We ran DFT-r2SCAN on Rb2In2PoTe (space group P-1) and found that its density is 4.979 g/cm3, its avg. NN distance r$_{NN}$ is 3.224 Å, its lattice parameter a is 7.178 Å, its unit cell dimension b is 7.180 Å, its c-axis lattice parameter is 9.979 Å and its average bond length from Po to its 2 closest atoms is 3.061 Å. We ran DFT-r2SCAN on In$_{3}$Ga$_{4}$BSb$_{8}$ (space group P3m1, No. 156) and found that its density is 5.588 g/cm3, its avg. NN distance r$_{NN}$ is 2.639 Å, its lattice parameter a is 4.360 Å, its c-axis lattice parameter is 29.02 Å and its average distance from the Sb site to its first coordination shell is 2.692 Å. When Co$_{5}$NiGe$_{3}$ (space group Pnma, No. 62) is calculated with DFT-r2SCAN, the density is 9.23 g/cm3, the E$_{hull}$ (compound itself excluded from the hull) is 66 meV atom⁻¹, the cohesive energy E$_{c}$ is 4.48 eV/atom and the N(E$_{F}$) is 0.55 per eV per atom. When Hf$_{6}$V$_{2}$Ge (space group P$\bar{3}$m1, No. 164) is calculated with DFT-r2SCAN, the density is 11.27 g/cm3, the E$_{hull}$ (compound itself excluded from the hull) is 134 meV atom⁻¹, the cohesive energy E$_{c}$ is 5.82 eV/atom and the N(E$_{F}$) is 0.40 per eV per atom. We ran DFT-r2SCAN on CaCo$_{2}$Pt$_{10}$Sn$_{3}$ (space group P4/mmm, No. 123) and found that its density is 15.96 g/cm3, its E$_{hull}$ (compound itself excluded from the hull) is 75 meV atom⁻¹, its cohesive energy E$_{c}$ is 5.30 eV/atom and its N(E$_{F}$) is 0.30 per eV per atom. When YPd2P2 (space group P4/mmm) is calculated with DFT-r2SCAN, the density is 7.282 g/cm3, the avg. NN distance r$_{NN}$ is 2.481 Å, the lattice parameter a is 4.012 Å, the c-axis lattice parameter is 5.153 Å and the mean distance d$_{avg}$ of the 16 nearest atoms from the Y site is 3.153 Å. We ran r²SCAN+rVV10 on amorphous Si52Al37B11 oxynitride with 52% N (remark: a learned potential made the glass) and found that its density is 2.866 g/cm3, its Young's modulus (Y) is 174.647 GPa, its average cation CN is 3.955, its mean bond distance is 1.733 Å and its energy of formation ΔE$_{f}$ is -1.973 eV/atom. We ran r²SCAN+rVV10 on a-In$_{2}$O$_{3}$-Ga$_{2}$O$_{3}$-SnO$_{2}$ (16 mol% Ga$_{2}$O$_{3}$ and 11.3 mol% SnO$_{2}$, balance In$_{2}$O$_{3}$) (remark: a learned potential made the glass) and found that its density is 6.705 g/cm3, its Young's modulus (Y) is 114.423 GPa, its average cation CN is 5.575, its mean bond distance is 2.125 Å and its energy of formation ΔE$_{f}$ is -1.825 eV/atom. When a-Te$_{84}$Sb$_{16}$ is calculated with r²SCAN+rVV10 (remark: a learned potential made the glass), the density is 5.83 g/cm3. We ran r²SCAN+rVV10 on GaPSe$_{2}$S$_{2}$ (space group C2, No. 5) and found that its density is 3.73 g/cm3, its E$_{hull}$ (compound itself excluded from the hull) is 2 meV atom⁻¹ and its cohesive energy E$_{c}$ is 3.45 eV/atom. We ran DFT-r2SCAN on amorphous Ni$_{65}$Zn$_{35}$ alloy (remark: a learned potential made the glass; some cells are partly ordered) and found that its density is 8.70 g/cm3. When a-Y$_{2}$O$_{3}$–ZrO$_{2}$–SiO$_{2}$ (53.8 mol% Y$_{2}$O$_{3}$, 29.2 mol% ZrO$_{2}$, 16.9 mol% SiO$_{2}$) is calculated with r²SCAN+rVV10 (remark: a learned potential made the glass), the density is 5.102 g/cm3, the Young's modulus (Y) is 126.262 GPa, the average cation CN is 6.225, the mean bond distance is 2.234 Å and the energy of formation ΔE$_{f}$ is -3.745 eV/atom. We ran DFT-r2SCAN on Zr$_{5}$O$_{3}$ (space group Imm2, No. 44) and found that its density is 6.85 g/cm3, its E$_{hull}$ (compound itself excluded from the hull) is 27 meV atom⁻¹, its cohesive energy E$_{c}$ is 6.81 eV/atom and its N(E$_{F}$) is 0.14 per eV per atom. When Cu2InAlTe4 (space group I-4) is calculated with DFT-r2SCAN, the density is 5.610 g/cm3, the avg. NN distance r$_{NN}$ is 2.619 Å, the lattice parameter a is 6.137 Å, the c-axis lattice parameter is 12.25 Å and the mean distance d$_{avg}$ of the 4 nearest atoms from the Cu site is 2.587 Å. When V$_{2}$Mn$_{3}$Ga (space group P$\bar{3}$m1, No. 164) is calculated with DFT-r2SCAN, the density is 6.87 g/cm3, the E$_{hull}$ (compound itself excluded from the hull) is -11 meV atom⁻¹, the cohesive energy E$_{c}$ is 3.94 eV/atom and the N(E$_{F}$) is 0.50 per eV per atom. We ran r²SCAN+rVV10 on a-Si$_{0.87}$Ca$_{0.13}$O$_{1.5}$N$_{0.24}$ (remark: a learned potential made the glass) and found that its density is 2.434 g/cm3, its Young's modulus (Y) is 84.600 GPa, its average cation CN is 4.216, its mean bond distance is 1.783 Å and its energy of formation ΔE$_{f}$ is -2.697 eV/atom.